PET-OMAD-S (machine-learned potential) run on Ga2MgSiAs4 in C2 finished: unit cell volume = 369.8 Å³, number of atoms in the cell = 16
r2SCAN+rVV10 run on C8H10Cl3PTi in P-1 finished: unit cell volume = 536.4 Å³, number of formula units Z = 2
revPBE run on BiNbK2O6 in Fm-3m finished: unit cell volume = 584.7 Å³, number of formula units Z = 4, volume per atom = 14.62 Å³
PET-OMAD-S (machine-learned potential) run on PdTi2TaSi4 in Pmmm finished: unit cell volume = 115.8 Å³, number of atoms in the cell = 8
MACE-MPA-0 (machine-learned potential) run on HgMnCa4O6 in C2/m finished: unit cell volume (24 atoms) = 331.0 Å³
SevenNet-l3i5 (machine-learned potential) run on PdMoSe4 in P21/c finished: unit cell volume = 243.3 Å³, number of atoms in the cell = 12
DFT (r2SCAN) run on Pt7Mn8Si in I4/mmm finished: unit cell volume = 464.3 Å³, number of atoms in the cell = 32
hybrid DFT (HSE06) run on Ru6Zr2HfSc3 in Immm finished: unit cell volume (Z = 2) = 396.9 Å³
DFT (r2SCAN) run on CdKGeF7 in C2 finished: unit cell volume (40 atoms) = 552.8 Å³
DFT-PBEsol run on Rb2HfFBr5 in I4mm finished: unit cell volume (Z = 2) = 580.1 Å³, volume per atom = 32.23 Å³
r2SCAN+rVV10 run on As4S3Te3 in C2/m finished: unit cell volume = 498.9 Å³, number of formula units Z = 2
PET-MAD-S 1.6 (machine-learned potential) run on MgGa5 in P-6m2 (remark: doubtful: it relaxed to a cell whose proportions differ from the given one's by over 8%) finished: unit cell volume (Z = 1) = 112.4 Å³